Simulation summary

1. rhombohedral MgZnO₂ (space group No. 166): DFT-LDA cell volume V (hexagonal axes) 110.6 Å³, number of formula units Z 3
2. Cs2Dy2NpS6 (space group C2/m): r2SCAN+rVV10 cell volume 680.2 Å³, number of atoms in the cell 22, volume per atom 30.92 Å³
3. rhombohedral B₃O₃N (space group No. 155): r2SCAN meta-GGA cell volume V (hexagonal axes) 200.1 Å³, number of atoms in the cell 21, volume per atom 9.530 Å³
4. monoclinic Ba₄Sr₂Ca₃ (space group No. 12): DFT (PBEsol) volume of the unit cell (18 atoms) 908.6 Å³, volume per atom 50.48 Å³
5. orthorhombic Ba₃Pb₂O₇ (space group No. 63): r2SCAN meta-GGA volume of the conventional unit cell 813.1 Å³, number of atoms in the cell 48
6. Co5NiSi3 (space group Amm2): MACE-MPA-0 (machine-learned potential) conventional cell volume 200.8 Å³, number of formula units Z 2, volume per atom 11.15 Å³
7. cubic ScPtZn₂ (space group No. 225): r2SCAN meta-GGA cell volume 243.8 Å³, number of atoms in the cell 16
8. tetragonal ZrAg₄ (space group No. 87): DFT (PBEsol) volume of the unit cell (10 atoms) 174.1 Å³
9. cubic HfTiMoNi (space group No. 216): PET-OMat-S (machine-learned potential) volume of the conventional unit cell 253.0 Å³, number of atoms in the cell 16
10. monoclinic barium bismuth oxyborate (space group No. 12): r2SCAN+D3(BJ)-ATM cell volume V 432.0 Å³, number of atoms in the cell 28
11. tetragonal K₂PbSnCl₆ (space group No. 123): MACE-MPA-0 (machine-learned potential) unit cell volume (Z = 1) 358.3 Å³
12. orthorhombic barium perchlorate (space group No. 70): r2SCAN+rVV10 cell volume V 1192 Å³, number of formula units Z 8